Within r2SCAN+rVV10 with HSE06 band edges, S substituting for Cl in actinium chloride (P6_3/m) (in the growth that favours it most) is found to have a formation energy with the Fermi level at midgap of 0.78 eV.
Within r2SCAN with HSE06 band edges, F substituting for S in In2ZnCu2S5 (Cm) (site 2a at 0.5 0 0.77, in the growth that favours it most) is found to have a formation energy with the Fermi level at midgap of 0.89 eV.
Within r2SCAN with HSE06 band edges, Li on Sr's site in Sr3BN3 (P4/mmm) (site 2h at 0.5 0.5 0.29, in the growth that favours it most) (remark: further charges may be stable) is found to have a formation energy with the Fermi level at midgap of 1.04 eV.
Within r2SCAN with HSE06 band edges, C substituting for N in Al3O3N (R-3m) (in the growth that favours it most) is found to have a formation energy with the Fermi level at midgap of 2.40 eV.
A Pr vacancy in Pr2(HPO3)3·H2O (P2_1/c) (site 4e at 0.09 0.21 0.46, in equilibrium with the phases into which the crystal would decompose) was studied in r2SCAN with HSE06 band edges, where its formation energy with the Fermi level at midgap equals 2.90 eV.
Li substituting for Be in Be3ZnTe4 (P-43m) (in the growth that favours it most) was studied in r2SCAN with HSE06 band edges, where its formation energy with the Fermi level at midgap equals -0.23 eV.
Al substituting for Zn in Zn3CdSe4 (Amm2) (site 4e at 0.5 0.25 0.25, in the growth that favours it most) was studied in r2SCAN+rVV10 with HSE06 band edges, where its formation energy with the Fermi level at midgap equals -0.26 eV.
Within r2SCAN with HSE06 band edges, K substituting for Ba in barium magnesium carbonate (R-3) (in the growth that favours it most) (remark: further charges may be stable) is found to have a formation energy with the Fermi level at midgap of -0.96 eV.
An In self-interstitial in In2SrSe4 (Fddd) (in the growth that favours it most) was studied in r2SCAN+rVV10 with HSE06 band edges (remark: further charges may be stable), where its formation energy with the Fermi level at midgap equals 0.44 eV.
K on Ba's site in BaY4Si5O17 (P21/m) (in the growth that favours it most) was studied in r2SCAN with HSE06 band edges (remark: further charges may be stable), where its formation energy with the Fermi level at midgap equals -0.64 eV.
Dy substituting for Al in aluminum selenide (Cc) (site 4a at 0.03 0.25 0.5, in the growth that favours it most) was studied in r2SCAN+rVV10 with HSE06 band edges, where its formation energy with the Fermi level at midgap equals 1.53 eV.
C substituting for Sb in PtSiSb (Pbca) (in the growth that favours it most) was studied in r2SCAN with HSE06 band edges, where its formation energy with the Fermi level at midgap equals 5.43 eV.